1. Nb₆CoAs₂ [No. 189]: r2SCAN real part of the dielectric constant at a wavelength of 633 nm 1.3, imaginary part of the dielectric function at 633 nm 26
2. Pd₃InAl [No. 11]: r2SCAN real part of the dielectric constant at a wavelength of 633 nm -7.0, imaginary part of the dielectric function at 633 nm 12
3. SrMg2Ga [Cmcm]: r2SCAN real part of the dielectric constant at a wavelength of 633 nm -7.1, imaginary part of the dielectric function at 633 nm 32
4. ScCoCuGa [F-43m]: r2SCAN real part of the dielectric constant at a wavelength of 633 nm 1.0, imaginary part of the dielectric function at 633 nm 15
5. ScHfPd3 [C2/m]: r2SCAN real part of the dielectric constant at a wavelength of 633 nm 1.6, imaginary part of the dielectric function at 633 nm 13
6. CePtSn [Pnma]: r2SCAN real part of the dielectric constant at a wavelength of 633 nm 3.0, imaginary part of the dielectric function at 633 nm 17
7. La₃RhAuO [No. 11]: r2SCAN real part of the dielectric constant at a wavelength of 633 nm -0.90, imaginary part of the dielectric function at 633 nm 11
8. Sc₂ZrNiIr₂Al₃ [No. 38]: r2SCAN real part of the dielectric constant at a wavelength of 633 nm 2.3, imaginary part of the dielectric function at 633 nm 21
9. Zr₃Pt₂Ga₄ [No. 12]: r2SCAN real part of the dielectric constant at a wavelength of 633 nm 2.7, imaginary part of the dielectric function at 633 nm 20
10. La₃Ir₂In₃ [No. 12]: r2SCAN real part of the dielectric constant at a wavelength of 633 nm -0.70, imaginary part of the dielectric function at 633 nm 19
11. Ca4Au3Ge [I4/mmm]: r2SCAN real part of the dielectric constant at a wavelength of 633 nm -12, imaginary part of the dielectric function at 633 nm 7.8
12. Y₆Au₅Zn [No. 65]: r2SCAN real part of the dielectric constant at a wavelength of 633 nm -2.5, imaginary part of the dielectric function at 633 nm 8.1
13. Sc2AuIn [Fm-3m]: r2SCAN real part of the dielectric constant at a wavelength of 633 nm 4.3, imaginary part of the dielectric function at 633 nm 12
14. Mn2ScO6 [P-31m]: r2SCAN+U real part of the dielectric constant at a wavelength of 633 nm 5.5, imaginary part of the dielectric function at 633 nm 1.3
15. Ca₂AgZn₃ [No. 69]: r2SCAN real part of the dielectric constant at a wavelength of 633 nm -13, imaginary part of the dielectric function at 633 nm 7.1
16. Rh₃IrZn₂ [No. 123]: r2SCAN real part of the dielectric constant at a wavelength of 633 nm -13, imaginary part of the dielectric function at 633 nm 30